- SrCuF4 (space group I41/a, tetragonal): r2SCAN+U magnitude of C_Q(Cu) 113 MHz, highest Cu NQR frequency 56.6 MHz, EFG tensor eigenvalue V_zz for F 8.90 ×10²¹ V/m², EFG asymmetry parameter η at the F site 0.25
- Mg2CdO3 (space group P-3m1, trigonal): HSE formation enthalpy -2.2 eV per atom
- K2Au2P2Se6 (space group C2/m): r2SCAN + spin-orbit coupling (remark: The undoped crystal's own electrons and holes change the coefficient by 10 μV/K or more up to 10¹⁸ per cm³ at 900 K, and the second set's often at heavier doping and lower temperature too. Those values hang on the gap, and on giving electrons and holes the same relaxation time. r2SCAN usually makes a gap too narrow. HSE06 gives these bands a gap of 1.74 eV) thermoelectric power of the undoped crystal along its lowest-resistivity direction at 600 K -522 μV K⁻¹, thermoelectric power of the undoped crystal along its lowest-resistivity direction at 900 K -391 μV K⁻¹, intrinsic Seebeck coefficient along the second most conductive axis at 600 K -631 μV K⁻¹, intrinsic Seebeck coefficient along the second most conductive axis at 900 K -474 μV K⁻¹, intrinsic S at T = 600 K along the principal axis with the smallest σ -424 μV K⁻¹, intrinsic S at T = 900 K along the principal axis with the smallest σ -235 μV K⁻¹
- C18H17NO (space group P-1, triclinic): HSE calculated smallest valence-to-conduction band separation at the same k-point 4.38 eV, calculated electronic band gap E_g with SOC included 4.32 eV
- infinite-layer CaCuO2, uniaxial strain ε = -1.5% along [110]: HSE calculated bandgap 0.0 eV [lab value: unstrained CaCuO2 (P4/mmm): band gap = 1.5 eV]
- Ca2PtCu2 (space group Immm, orthorhombic): r²SCAN orbital-resolved DOS at E_F for Ca 3d (eV⁻¹ per Ca atom) 0.39, orbital-resolved DOS at E_F for Pt 5d (eV⁻¹ per Pt atom) 0.22, orbital-resolved DOS at E_F for Cu 3d (eV⁻¹ per Cu atom) 0.088
- AgKH2 (space group R3m, rhombohedral): r²SCAN formation enthalpy 0.3 eV per atom
- Sc2Ag3Sn3 (space group Pmmm, orthorhombic): r²SCAN average net Bader charge per Sc atom 1.47 e, average net Bader charge per Ag atom -0.43 e, average net Bader charge per Sn atom -0.55 e
- Pd2Ag2Zn (space group I4/mmm, tetragonal): r²SCAN real relative permittivity (n² − k²) at 633 nm -6.5, ε″(633 nm) 14
- Y6GaAl5 (space group Cmmm, orthorhombic): r²SCAN first-neighbor distance r(Y–Al) 3.09 Å, first-neighbor distance r(Y–Ga) 3.09 Å
- RbTlCeCl6 (space group P-31c): r2SCAN+rVV10 shifted to the HSE06 gap calculated offset of the absorption onset above the band gap 0.24 eV, direct-transition absorption onset at α = 10 × 10⁴ cm⁻¹ 2.90 eV, direct absorption coefficient at 589 nm 0.00 per μm, η_max of an ideal 0.5 μm thick solar cell (direct transitions only) 9.0 %
- Li2FeGaO4 (space group P2/m, monoclinic): r2SCAN+U 3d orbital population per Fe atom (occupied states) 5.6, occupied Fe 3d band center relative to the valence band maximum -5.78 eV, 4s orbital population per Ga atom (occupied states) 0.5, occupied Ga 4s band center relative to the valence band maximum -5.94 eV, 4p orbital population per Ga atom (occupied states) 0.7, occupied Ga 4p band center relative to the valence band maximum -4.12 eV
- BaAg2Ge2 (space group Fmmm, orthorhombic): r²SCAN Debye temperature from elastic constants 257.5 K
- V3Mn (space group P4/mmm): HSE lowest zone-center optical phonon frequency (negative if imaginary) 201.1 cm⁻¹
- TaCrPt2 (space group P4/mmm, tetragonal): r²SCAN unscreened plasma frequency 4.77 eV, Fermi-surface rms average of v_F 3.64 ×10⁵ m/s, ρλ 9.86 ×10⁻¹⁶ Ω m², lowest plasma frequency ω_p 4.34 eV, maximum plasma frequency 5.52 eV, figure of merit ρλ along the optimal transport axis 8.28 ×10⁻¹⁶ Ω m²
- Ba2SrGeO (space group P4/mmm, tetragonal): r2SCAN+rVV10 5p orbital population per Ba atom (occupied states) 5.9, occupied Ba 5p band center relative to the Fermi level -14.02 eV, 4s orbital population per Ge atom (occupied states) 1.7, occupied Ge 4s band center relative to the Fermi level -7.31 eV, 4p orbital population per Ge atom (occupied states) 4.2, occupied Ge 4p band center relative to the Fermi level -1.17 eV